Simulation summary

r2SCAN + spin-orbit coupling predicts that V3Co2Ga2 [R-3m] has an orbital moments (spins along c, Co) of 0.023 μB and an orbital moments (spins along a, Co) of 0.024 μB.
DFT-r2SCAN gives Cu<sub>2</sub>Au<sub>5</sub>Al<sub>2</sub> [No. 1] a states at the Fermi level per eV per atom of its element (Cu 3d) of 0.097, a states at the Fermi level per eV per atom of its element (Au 5d) of 0.081 and a states at the Fermi level per eV per atom of its element (Al 3p) of 0.35.